Ti2MnRu3 in P4/mmm | PBEsol+DMFT | largest long-lived d-shell local moment in the paramagnetic state: 3.379 μ_B | max. instantaneous d moment: 3.595 μ_B
Ag2In in P-62m | r²SCAN (remark: doubtful: the k-mesh, or the interpolation on it, may be too coarse) | density of states N(E) averaged over approximately E_F ± 0.4 eV: 0.285 states/eV per atom
Fe3AlO6 in Ia-3 | r2SCAN+U | stabilisation energy of non-collinear magnetic order with respect to the lowest-energy collinear order: 6.6 meV per magnetic atom | stabilisation energy of non-collinear magnetic order at fixed crystal structure: 9.0 meV per magnetic atom | E(lowest coplanar or collinear) − E(noncoplanar): 0.0 meV per magnetic atom | E(trial's own order) − E(lowest order found, collinear or not): 7.2 meV per magnetic atom | relative spin angle θ for the closest neighbors that are not collinear: 60 degrees | net moment per magnetic atom from an unconstrained noncollinear calculation: 0.00 μ_B
Co2GeAs in Pmn21, (101) surface, slab: large | r²SCAN | E_ads(H) from r2SCAN: -0.41 eV | E_ads(S) from r2SCAN: -1.33 eV | r2SCAN adsorption energy of H relative to that of S: 0.92 eV
Y3AlN in Pm-3m | r²SCAN | ΔH_f: -1.06 eV per atom
tetragonal LaVO4 | r²SCAN | one-dimensional rms displacement of La atoms at 0 K: 0.033 Å | one-dimensional rms displacement of V atoms at 0 K: 0.038 Å | one-dimensional rms displacement of O atoms at 0 K: 0.063 Å
VRh2Ir in Ama2 | r²SCAN | resistivity–mean free path product along the worst axis: 11.6 ×10⁻¹⁶ Ω m²
chalcopyrite GaAlAs2 in I-42d, holes | HSE06 with spin–orbit coupling | max. power factor/τ (Seebeck magnitude ≥ 100 μV/K, T = 300 K): 7.0 ×10¹⁰ W/(m K² s) | max. power factor/τ (Seebeck magnitude ≥ 100 μV/K, T = 600 K): 31 ×10¹⁰ W/(m K² s)
Ni3PdN in Pm-3m | r²SCAN | unscreened plasma energy of the conduction electrons: 4.46 eV | localized surface plasmon resonance quality factor −ε_1/ε_2 at 633 nm: 0.44 | solar absorptivity of the opaque material: 40 % | visible transmittance T_vis at a film thickness of 10 nm: 41 % | mean ε2 over 800–2500 nm (interband only, no Drude term): 36
ZnNi2TeO6 in Pnnm | r2SCAN+U and HSE06 (remark: has imaginary modes) | ε_inf: 4.07 | refractive index n: 2.02 | refractive index anisotropy (Δn): 0.074 | below-gap reflectance: 0.114 | electronic dipole polarizability: 13.2 Å³ per formula unit | highest infrared-active longitudinal optical mode frequency: 878 cm^-1
Bi2Ge3O9 in P63/m, substitutional Al impurity at the Ge site | r2SCAN with HSE06 band edges (remark: further charges may be stable) | trap level E_t − E_v (0/−1): 0.95 eV | trap depth E_c − E_t (0/−1): 3.58 eV
Mg2AuInS4 in I-42m | r²SCAN (remark: signs depend on the cell's orientation) | NLO coefficient d14: 1.14 pm/V
La5AuAl19 in I4mm | r²SCAN | La 5d partial density of states at the Fermi level per eV per La atom: 0.88 | La 4f partial density of states at the Fermi level per eV per La atom: 0.18 | Au 5d partial density of states at the Fermi level per eV per Au atom: 0.052 | Al 3p partial density of states at the Fermi level per eV per Al atom: 0.23
Ba2GaTiS5 in Cmc21 | r2SCAN+rVV10 | pressure derivative of the band gap: -12.3 meV/GPa | calculated bandgap volume deformation potential α_V: 0.61 eV | calculated logarithmic volume derivative of the minimum direct bandgap: 0.82 eV | slope of ln(magnetic moment) vs. ln(volume): 0.16 | bulk modulus: 49.4 GPa
Zr5Ti7O24 in Pc, Ti on Zr's site, site 2a at 0 0.08 0, in the growth that favours it most | r2SCAN with HSE06 band edges (remark: Its formation energy is below zero at every Fermi level, so either the crystal takes up this defect in bulk, or a competing phase that would limit it isn't listed) | formation energy at the VBM for charge state +2: -1.81 eV
HfCoB3 in Cmcm | r2SCAN+rVV10 | ΔH_f: -0.69 eV per atom
platinum contact on GaN, Pt(311)/GaN(10-10), with oxygen on the nitrogen site at the interface, 2.02×10¹⁴ per cm² | r²SCAN (remark: a lone dopant may differ; an idealized interface; this method failed its lab check on Si and Ge) | n-type Schottky barrier height: 0.92 eV | p-type SBH: 1.44 eV
Sr2Au3Ge in R-3m, +1.5% biaxial strain in the (0001) plane | r²SCAN (remark: doubtful) | ΔE vs. the undeformed cell: 3.788 meV per atom
Fm-3m Co2FeSi(110) on P4mm BaTiO3(110) | r2SCAN+rVV10 (remark: this method failed a lab check: work of separation) | ideal work of separation: 1.38 J m-2
Mg5Ag5Ga2 in C2/m | r²SCAN | Ag 4d partial density of states at the Fermi level per eV per Ag atom: 0.030 | Ga 4s partial density of states at the Fermi level per eV per Ga atom: 0.087 | Ga 4p partial density of states at the Fermi level per eV per Ga atom: 0.36
MgZrN2 in R-3m, substitutional Al impurity at the Zr site | HSE06 | trap level E_t − E_v (0/−1): 0.00 eV | trap depth E_c − E_t (0/−1): 2.04 eV
Bi2PdAuO6 in P21/c | r²SCAN | valence-band separation E_v1 − E_v2 within the VBM spin channel: 0.00 eV
Y3FeAl5 in P-62m | HISS (remark: not the ground state) | magnetization M: 0.32 μB/atom
KLi3GeO4 in P-1 | r²SCAN | Fröhlich polaron constant α of conduction electrons: 2.59 | polaron binding energy E_pol (electron): 168 meV | electron-polaron mass m_pol: 0.89 mₑ | hole Fröhlich coupling constant: 7.13 | average LO phonon energy: 63 meV